{"formula": "LiAsP2O7", "sg": "P21", "xc": "at 0 K, PBEsol", "maximum rij^S [pm/V]": 13.14, "maximum n³r (clamped) [pm/V]": 67.7, "maximum ratio of clamped n³r to the dielectric constant in the field direction [pm/V]": 7.90}
{"formula": "potassium hydroxide (KOH)", "sg": "P2₁/c", "xc": "at 0 K, the Pockels tensor", "maximum rij^S [pm/V]": 0.00, "maximum ratio of clamped n³r to the dielectric constant in the field direction [pm/V]": 0.00, "clamped Pockels figure of merit n³r maximised over direction [pm/V]": 0.0}
{"formula": "Cs3VO(CO3)(O2)2", "sg": "Cm", "xc": "at 0 K, r²SCAN", "maximum rij^S [pm/V]": 6.45, "maximum n³r (clamped) [pm/V]": 28.2, "maximum clamped electro-optic figure of merit n³r/ε (ε along the field) [pm/V]": 3.66}
{"formula": "CaNbOF₅", "sg": "I4mm", "xc": "at 0 K, r²SCAN", "maximum rij^S [pm/V]": 5.20, "maximum n³r (clamped) [pm/V]": 17.4, "maximum clamped electro-optic figure of merit n³r/ε (ε along the field) [pm/V]": 3.39}
{"formula": "tetragonal sodium thiophosphate", "sg": "P-42₁c", "xc": "at 0 K, r²SCAN", "maximum rij^S [pm/V]": 2.61, "clamped Pockels figure of merit n³r maximised over direction [pm/V]": 19.9, "maximum ratio of clamped n³r to the dielectric constant in the field direction [pm/V]": 2.22}
{"formula": "elpasolite-type (NH₄)₂NaAlF₆", "xc": "at 0 K, the Pockels tensor", "maximum rij^S [pm/V]": 0.00, "maximum ratio of clamped n³r to the dielectric constant in the field direction [pm/V]": 0.00, "clamped Pockels figure of merit n³r maximised over direction [pm/V]": 0.0}
{"formula": "LiAl₂VN₄", "sg": "Pmn2₁", "xc": "at 0 K, r²SCAN", "maximum rij^S [pm/V]": 2.34, "clamped Pockels figure of merit n³r maximised over direction [pm/V]": 27.3, "maximum ratio of clamped n³r to the dielectric constant in the field direction [pm/V]": 2.58}
{"formula": "rubidium germanium bromide (RbGeBr₃)", "sg": "Pna2₁", "xc": "at 0 K, r²SCAN", "maximum rij^S [pm/V]": 24.40, "maximum n³r (clamped) [pm/V]": 181.4, "maximum clamped electro-optic figure of merit n³r/ε (ε along the field) [pm/V]": 21.00}
{"formula": "strontium thiogallate (SrGa₂S₄)", "sg": "Cccm", "xc": "at 0 K, the Pockels tensor", "maximum rij^S [pm/V]": 0.00, "maximum ratio of clamped n³r to the dielectric constant in the field direction [pm/V]": 0.00, "clamped Pockels figure of merit n³r maximised over direction [pm/V]": 0.0}
{"formula": "BaTiOF₄", "sg": "Pca2₁", "xc": "at 0 K, r²SCAN", "maximum rij^S [pm/V]": 30.58, "clamped Pockels figure of merit n³r maximised over direction [pm/V]": 174.5, "maximum ratio of clamped n³r to the dielectric constant in the field direction [pm/V]": 13.16}
{"formula": "KVMoO6", "sg": "Cc", "xc": "at 0 K, r²SCAN", "maximum rij^S [pm/V]": 41.83, "clamped Pockels figure of merit n³r maximised over direction [pm/V]": 391.2, "maximum ratio of clamped n³r to the dielectric constant in the field direction [pm/V]": 17.75}
{"formula": "alpha-cadmium indium selenide", "xc": "at 0 K, r²SCAN+rVV10", "maximum rij^S [pm/V]": 4.73, "maximum n³r (clamped) [pm/V]": 82.1, "maximum clamped electro-optic figure of merit n³r/ε (ε along the field) [pm/V]": 7.99}